Computed values

r2SCAN meta-GGA run on Sr4V4O11 (Cmmm) finished: reflectance at a wavelength of 58.4 nm from time-dependent density functional theory = 6.5 %, reflectance at a wavelength of 30.4 nm from time-dependent density functional theory = 1.19 %, attenuation length at a wavelength of 58.4 nm from time-dependent DFT = 8.6 nm, attenuation length at a wavelength of 30.4 nm from time-dependent DFT = 15.9 nm